Computed values

| compound | symmetry | theory | formation enthalpy [eV atom⁻¹] |
|---|---|---|---|
| Fe2AgRbCl8 | C2/m, #12 | r2SCAN+U+rVV10 | -1.2 |